With DFT (r2SCAN), we obtain for Mg23Al30 in R-3 a volume per atom of 18.9 A^3/atom.
Calculations on CuHF3 in P21/c with r²SCAN shifted to the HSE06 gap yield a n (E ∥ b, λ = 589 nm) of 1.45, a refractive index n at 18° from [100] (λ = 589 nm) of 1.49 and an index of refraction at 589 nm for light polarized 15° from the c-axis of 1.54.
With r²SCAN+rVV10, we obtain for (H3O)C2O2Cl3·5H2O in P-1 a C 2p PDOS per atom integrated over occupied states of 2.0, a mean energy of the filled carbon 2p states measured from the valence band edge of -5.69 eV, a H 1s PDOS per atom integrated over occupied states of 0.4, a mean energy of the filled hydrogen 1s states measured from the valence band edge of -6.70 eV, an O 2p PDOS per atom integrated over occupied states of 4.9 and a mean energy of the filled oxygen 2p states measured from the valence band edge of -3.32 eV.
Calculations on C10H12Br2CuN4O2 in P-1 (at 2 gigapascals) with GW (G₀W₀@r²SCAN) yield a theoretical bandgap of 3.05 eV.
With DFT (r2SCAN), we obtain for Zr3RuS6 in R-3 a ρλ figure of merit along the worst transport axis of 43.2 ×10⁻¹⁶ Ω m².
Calculations on Mg2AsCl in P4/mmm with PET-MAD-S 1.6 (machine-learned potential) yield a bulk modulus B of 57 GPa.
Calculations on P4/mbm Mo3B2(100) on P42/mnm MnF2(101) with r²SCAN+rVV10 yield a shortest interfacial contact distance of 2.08 Å and an interface dipole potential of 0.23 eV.
With r²SCAN+U, we obtain for the Sr2CoMoO6 (10-1) surface in P-1 (terminated by half a layer of Co, with SrO2 beneath) a surface formation energy of 1.14 J m-2.